First-principles data

Q: What does DFT (r2SCAN) give for amorphous Fe73P19B8 (remark: a learned potential made the glass)?
A: The material density is 6.98 g/cm3.

Q: What does r2SCAN+U+rVV10 give for wolframite NiWO₄?
A: The D_calc is 7.99 g/cm3 and the energy above the lowest-energy combination of other phases is -73 meV/atom.

Task: estimate the revTPSS result for LaPd₂Pt₃ (#191).
Answer: D_calc 14.30 g/cm3 and electronic density of states at the Fermi level N(EF) 0.73 per eV per atom

Task: estimate the DFT-PBEsol result for Mg₂V₅B₁₂ (#166).
Answer: D_calc 4.40 g/cm3, energy above the lowest-energy combination of other phases 22 meV/atom and electronic density of states at the Fermi level N(EF) 0.37 per eV per atom

Task: estimate the r2SCAN+U result for MoSi2O7 (Cc).
Answer: D_calc 2.99 g/cm3 and energy above the lowest-energy combination of other phases 38 meV/atom

Q: What does DFT (r2SCAN) give for Sr₂Au₇Sn (#115)?
A: The D_calc is 12 g/cm3.

Q: What does DFT (r2SCAN) give for ThRu₄As₁₀P₂ (#12)?
A: The D_calc is 7.94 g/cm3, the energy above the lowest-energy combination of other phases is 18 meV/atom and the cohesive energy Ec is 4.49 eV per atom.

Task: estimate the DFT (r2SCAN) result for Tl2Cu2S3 (Pnma).
Answer: D_calc 6.77 g/cm3

Q: What does r2SCAN+rVV10 give for non-crystalline Al₂₂.₆Hf₆.₇Si₅.₂Zr₂.₆O₆₂.₉ (remark: a learned potential made the glass)?
A: The material density is 4.74 g/cm3.

Task: estimate the r2SCAN+rVV10 result for non-crystalline GeSbS (atomic ratio Ge:Sb:S = 8:57:35) (remark: a learned potential made the glass).
Answer: material density 4.955 g/cm3, modulus of elasticity 27.942 GPa, mean coordination 2.793, mean nearest-neighbour bond distance 2.648 Å and formation energy -0.056 eV per atom

Task: estimate the r2SCAN+rVV10 result for non-crystalline GeAsTe (atomic ratio Ge:As:Te = 29:12:59) (remark: a learned potential made the glass).
Answer: material density 5.36 g/cm3

Task: estimate the DFT (r2SCAN) result for MoCu₆ (#2).
Answer: D_calc 9.30 g/cm3, energy above the lowest-energy combination of other phases 38 meV/atom, cohesive energy Ec 4.10 eV per atom and electronic density of states at the Fermi level N(EF) 0.33 per eV per atom

Q: What does DFT (r2SCAN) give for a-FeCoB (atomic ratio Fe:Co:B = 53:14:33) (remark: a learned potential made the glass)?
A: The material density is 7.26 g/cm3.

Task: estimate the DFT (r2SCAN) result for Sc₂SnS₄ (#62).
Answer: D_calc 3.70 g/cm3, energy above the lowest-energy combination of other phases 35 meV/atom and cohesive energy Ec 4.96 eV per atom

Task: estimate the DFT (r2SCAN) result for Na3Ga(HPO4)(PO4)(OH) (C2/m).
Answer: D_calc 3.00 g/cm3, energy above the lowest-energy combination of other phases -15 meV/atom and cohesive energy Ec 4.70 eV per atom

Task: estimate the DFT (r2SCAN) result for LaAu2BiS4 (P2/m).
Answer: D_calc 7.750 g/cm3, avg. NN distance rNN 2.678 Å, lattice parameter along the a axis 7.076 Å, lattice parameter b 4.043 Å, cell length c 7.321 Å and β angle of the conventional unit cell 117.1 °